Calculated properties

- orthorhombic CdHgMgTe₃ (space group Imm2, #44): MACE-MPA-0 (machine-learned potential) cell volume V (12 atoms) 435.1 Å³
- Sr2AmZrO6 (space group P4/mmm): r2SCAN cell volume V (10 atoms) 153.7 Å³, volume per atom 15.37 Å³
- orthorhombic HoNiAl₂ (space group Cmcm, #63): r2SCAN cell volume V 278.2 Å³, number of formula units Z 4
- rock-salt KCl (space group Fm-3m): PBEsol cell volume V (Z = 4) 242.5 Å³
- tetragonal YPdPt₆Al₄ (space group I4̄m2, #119): r2SCAN cell volume V (Z = 2) 367.7 Å³
- rhombohedral MgPt₄Ga₂Al (space group R3̄m, #166): r2SCAN cell volume V (hexagonal axes, 24 atoms) 362.2 Å³
- RbNaMo2O4 (space group P2/m): r2SCAN+U cell volume V 109.2 Å³, number of formula units Z 1
- monoclinic AlGa₃P₂Sb₂ (space group Pm, #6): LDA cell volume V 188.4 Å³, number of formula units Z 1
- rhombohedral Ni₂TiSnO₆ (space group R3, #146): rigid-ion Morse (force field) cell volume V (hexagonal axes, 30 atoms) 324.4 Å³
- cubic TaW (space group Fd3̄m, #227): r2SCAN cell volume V (Z = 8) 268.2 Å³, volume per atom 16.76 Å³
- trigonal CdMnS₂ (space group P3m1, #156): PET-OMat-S (machine-learned potential) (remark: not the ground state) cell volume V 96.43 Å³, number of formula units Z 1
- Cu5As2O10 (space group P-1): PBEsol cell volume V 195.0 Å³, number of atoms in the cell 17
- cubic Ti₃Rh (space group Fm3̄m, #225): vdW-DF-cx (remark: not the ground state) cell volume V 240.8 Å³, number of atoms in the cell 16, volume per atom 15.05 Å³
- triclinic Ca₁₆SnV₁₅O₄₈ (space group P1̄, #2): r2SCAN+U cell volume V (Z = 1) 868.8 Å³, volume per atom 10.86 Å³
- Cr2WHfN4 (space group P3m1): PBEsol (remark: doubtful) cell volume V (Z = 2) 149.6 Å³
- monoclinic Bi₃SbTe₆ (space group Cm, #8): vdW-DF2 cell volume V 807.3 Å³, number of formula units Z 2